Computed values

## NaTlCu2F8 (I422, No. 97)
r2SCAN results
mh (∥ ab): 22 m_0

## PbMgGe2Cl8 (P-1, No. 2)
r2SCAN+rVV10 results
E_exf: 17.1 meV Å⁻²
per-atom exfoliation energy: 67 meV/atom
exfoliation energy E_exf with the layer frozen at its bulk geometry: 21.1 meV Å⁻²
monolayer E_vac − E_VBM: 6.91 eV

## Ga4Al2O9 (P-3c1, No. 165)
r2SCAN results
calculated Kane energy EP of the lowest direct interband transition: 3.14 eV

## weberite-type La3NbO7 (Pnma, No. 62)
r2SCAN shifted to the HSE06 gap results
refractive index in the long-wavelength limit: 2.08
high-frequency dielectric constant: 4.32
index of refraction at 589 nm: 2.13
birefringence Δn at long wavelengths: 0.046
Δn at 589 nm: 0.051
Abbe number: 31

## magnesium orthovanadate (Mg3V2O8) (Cmce, No. 64)
PBEsol results
lowest zone-center optical phonon frequency (negative if imaginary): 136.2 cm⁻¹
relative permittivity εr (electronic contribution, averaged over directions): 3.799
static refractive index n(0) averaged over directions: 1.949

## NaBaScCl6 (P-31c, No. 163)
r2SCAN+rVV10 results
energy separation between the two highest valence bands: 0.00 eV

## GaAl2P3 (Cc, No. 9)
WC results
direction-averaged hole mass mh (harmonic mean): 0.299 m_0

## YSb2 (Cmce)
r2SCAN+rVV10 results
shear modulus: 34.8 GPa
Young's modulus (Y): 88.7 GPa
Poisson coefficient: 0.27
density: 6.67 g/cm³
hydrostatic bulk modulus: 64.1 GPa
universal anisotropy: 0.71

## Ga2TeSe2 (I4_1md, No. 109)
strained cells' stresses (r2SCAN+rVV10) results
longitudinal elastic stiffness given to AMSET: 55 GPa

## HfZr2Pd4As4 (Pm, No. 6), +1.5% uniaxial strain along [001]
PBEsol results
average volume per atom: 17.8 Å^3/atom

## K3Na2Sr3Nb4Mo4O24 (C2, No. 5)
r2SCAN results
K0: 187 GPa

## double perovskite Ba2MgTeO6, free holes
r2SCAN+SOC results
peak relaxation-time-normalized power factor at 300 K: 33 ×10¹⁰ W/(m K² s)
peak relaxation-time-normalized power factor at 600 K: 56 ×10¹⁰ W/(m K² s)
peak relaxation-time-normalized power factor at 900 K: 64 ×10¹⁰ W/(m K² s)

## vertical GaSe/BiOI heterostructure of monolayers
r2SCAN+rVV10 with HSE06 band edges results
remark: this method failed a lab check: barrier for holes
valence-band offset (BiOI minus GaSe): -0.472 eV

## Nb3Co3Al2 (R32, No. 155)
HSE06 results
formation energy: 0.07 eV/atom

## RuCoNi2 (11-20) surface (R-3m, No. 166), 5.1 Å film
PBEsol results
E_surf: 2.76 J/m²

## NaNpO2(AsO4) (P-1, No. 2)
HSE06 results
calculated minimum direct band gap: 3.72 eV

## NiPtF6 (Fm-3m, No. 225)
r2SCAN+U results
calculated Eg: 2.21 eV

## Zr3N2O3 (Cmcm, No. 63)
PBEsol results
lowest zone-center optical phonon frequency (negative if imaginary): 112.0 cm⁻¹
relative permittivity εr (electronic contribution, averaged over directions): 5.888
static refractive index n(0) averaged over directions: 2.426

## Al2HfO5 (1 0 0) surface (Cmcm, No. 63), Al2HfO5-terminated, with Al2HfO5 beneath, from the bulk band edges
HSE06 results
surface ionization potential (IP): 7.12 eV

## Ca3Ag2Sn2P4 (P-3m1)
HSE06 results
calculated Eg: 0.00 eV

## Zn5TeSe4 (R3m)
r2SCAN results
mh (∥ ab): 0.44 m_0

## CaRu2PN (Cmcm), 99Ru Mössbauer spectrum
r2SCAN results
Ru isomer shift relative to Ru metal: -0.32 mm/s
e²qQ for Ru: 0.48 mm/s
Ru-site Vzz: 6.26 ×10²¹ V/m²
Ru-site field-gradient asymmetry parameter: 0.94

## zinc-blende aluminum arsenide, -1% biaxial strain in the (111) plane
r2SCAN results
lowest zone-center optical phonon frequency (negative if imaginary): 361.6 cm⁻¹
relative permittivity εr (electronic contribution, averaged over directions): 8.159
static refractive index n(0) averaged over directions: 2.856
birefringence (ne − no): 0.021
measured: unstrained AlAs (sphalerite, F-43m): electronic permittivity 8.16 (extrapolated to high frequency); unstrained AlAs (zincblende, F-43m): refractive index 3.178 (298 K, at band-gap photon energy)

## Ca2CuTaO6 (P2_1/m, No. 11)
r2SCAN results
ρλ along the worst axis: 887 ×10⁻¹⁶ Ω m²